Simulation summary

| Formula | Symmetry | Case | Functional | Remark | Result |
|---|---|---|---|---|---|
| HfO2 | Pca21 | Mg on Hf's site next to Zr on Hf's site | DFT-HSE06 | the host may rearrange around Mg_Hf–Zr_Hf(+1); shallow levels aren't counted | upper limit of the stable charge-state range 1 e |
| α-quartz SiO2 | P3221 | magnesium substituting for silicon complexed with arsenic substituting for silicon | DFT-HSE06 | the host may rearrange around As_Si–Mg_Si(+2); shallow levels aren't counted | upper limit of the stable charge-state range 2 e |
| baddeleyite (ZrO2) | - | oxygen vacancy complexed with hafnium substituting for zirconium | DFT-HSE06 | shallow levels aren't counted | upper limit of the stable charge-state range 2 e; lowest stable net charge -1 e |
| rutile TiO2 | P42/mnm | Nb on Ti's site next to a vacancy of O | DFT-HSE06 | sensitive to the host's soft mode; Nb_Ti–v_O(+3) may not be converged; shallow levels aren't counted | upper limit of the stable charge-state range 3 e |